Simulation summary

HSE06+D3 run on monoclinic benzene (C6H6) in P21/c, -1.5% biaxial strain in the (001) plane (remark: doubtful) finished: direction-averaged hole mass mh (harmonic mean) = 2.387 m_e